Simulation summary

Calculations on Ga2Ba2I (space group P63/mmc, hexagonal) with r2SCAN+rVV10 yield a unit cell volume (Z = 2) of 339.2 Å³ and a volume per atom of 33.92 Å³.
With DFT (LDA), we obtain for NpTe (space group Fm-3m, cubic) a unit cell volume of 220.6 Å³, a number of atoms in the cell of 8 and a volume per atom of 27.58 Å³.
With DFT-HSE06, we obtain for LiNO3 (space group R32, rhombohedral) a unit cell volume (hexagonal axes, 15 atoms) of 153.8 Å³.
Calculations on Al4Pt2GaSi (space group P-6m2) with DFT-PBEsol yield a unit cell volume (Z = 1) of 127.4 Å³.
Calculations on TeOF2 (space group Pca21) with PET-OMAD-S+D3(BJ) (machine-learned potential) yield a unit cell volume (16 atoms) of 247.0 Å³.
With DFT-PBEsol, we obtain for KLaZr2O6 (space group Pmm2) a unit cell volume (Z = 1) of 140.4 Å³.
With DFT-r2SCAN, we obtain for Ag14Mn2Se9 (space group P-3) a unit cell volume (Z = 1) of 563.5 Å³.
Calculations on SnBeTh (space group I41md, tetragonal) with DFT-r2SCAN yield a unit cell volume of 271.2 Å³ and a number of formula units Z of 4.